Computed values

crystal, symmetry, theory, remark, magnetic moment [μB per formula unit]
triclinic CsSe3S3, P-1, r2SCAN+rVV10, -, 0.00
cubic SnMn7, Fm-3m, TM, another spin order may be lower, 24.71
MnU2O6, P42/mnm, r2SCAN+U, -, 0.00
tetragonal MnLaSi, P4/nmm, DFT-LDA, -, 1.67
tetragonal AlCuTi2, P4/mmm, DFT (PBEsol), -, 0.00
TiFe7, Im-3m, r2SCAN meta-GGA, -, 15.46
monoclinic W8Cu3Y4KO32, C2, HSE06 hybrid DFT, -, 0.00
monoclinic Co8Ge3As5, Pm, r2SCAN meta-GGA, -, 0.00
monoclinic Sn2MoS6, C2/m, rev-vdW-DF2, another spin order may be lower, 0.68
tetragonal Ba4Se4H2F4, I4/mmm, r2SCAN+rVV10, -, 0.00
LiVSe2, R-3m, optB86b-vdW, another spin order may be lower, 2.0
tetragonal OsTa, P4/mmm, r2SCAN meta-GGA, -, 0.00